r²SCAN run on Ba₂Au₆Tl₃In₃ [Pm] (remark: doubtful: the differences between the cells may be largely numerical noise or rounding) finished: Hill shear modulus = 21.38 GPa, Hill-averaged Young's modulus = 57.04 GPa
PET-OMat-S (machine-learned potential) run on Hf₂Zr₂NbN₅ [R3̄m] finished: Hill shear modulus = 131.2 GPa, Hill-averaged Young's modulus = 334.7 GPa, C11 = 410.6 GPa, C12 = 152.8 GPa, C13 = 183.6 GPa, C33 = 374.4 GPa
MACE-MPA-0 (machine-learned potential) run on Ba₂Sr₆Ca [C2/m] finished: Hill shear modulus = 6.01 GPa, Hill-averaged Young's modulus = 15.58 GPa, ν (Hill average) = 0.297, longitudinal wave velocity of the polycrystalline aggregate = 2.718 km/s, transverse wave speed cT in a polycrystalline solid = 1.461 km/s, Debye temperature ΘD from the average sound velocity = 127.6 K
MACE-MPA-0 (machine-learned potential) run on YCu₂As₂ [P3̄m1] finished: Hill shear modulus = 28.53 GPa, Hill-averaged Young's modulus = 77.48 GPa, C11 = 153.9 GPa, C12 = 54.80 GPa, C13 = 60.59 GPa, C33 = 158.5 GPa
r²SCAN run on ordered Sr₁.₅Ca₀.₅NH [R3̄m] finished: Hill shear modulus = 36.36 GPa, Hill-averaged Young's modulus = 87.50 GPa, formation energy referenced to the Fd3̄m phases of Sr₂NH and Ca₂NH = 14.05 meV/atom, ν (Hill average) = 0.203, longitudinal wave velocity of the polycrystalline aggregate = 5.164 km/s, transverse wave speed cT in a polycrystalline solid = 3.151 km/s
GGA-PBEsol run on LiBeZrAu [F4̄3m] finished: Hill shear modulus = 47.85 GPa, Hill-averaged Young's modulus = 126.7 GPa, C11 = 155.7 GPa, C12 = 102.0 GPa, C44 = 70.37 GPa
GGA-PBEsol run on MgB₂SiN₄ [I4̄2m] finished: Hill shear modulus = 161.4 GPa, Hill-averaged Young's modulus = 401.8 GPa, C11 = 391.4 GPa, C12 = 187.7 GPa, C13 = 185.4 GPa
MACE-MPA-0+D3(BJ) (machine-learned potential) run on ordered Cd₀.₇₅Zn₀.₂₅S₀.₇₅Se₀.₂₅ [Amm2] finished: Hill shear modulus = 15.49 GPa, Hill-averaged Young's modulus = 42.59 GPa, ν (Hill average) = 0.375, longitudinal wave velocity of the polycrystalline aggregate = 3.975 km/s, transverse wave speed cT in a polycrystalline solid = 1.780 km/s, Debye temperature ΘD from the average sound velocity = 205.7 K